hexagonal Co(0001)/CuS(0001) stack | r2SCAN+rVV10 | ideal work of separation (W_sep): 3.13 J m-2 | shortest film–substrate distance: 2.11 Å | CPD: 1.34 eV
Zr2InN(0001)/Au(110) stack, coincidence cell 3 | r2SCAN+rVV10 | ideal work of separation (W_sep): 4.06 J m-2 | shortest film–substrate distance: 2.72 Å | CPD: -0.464 eV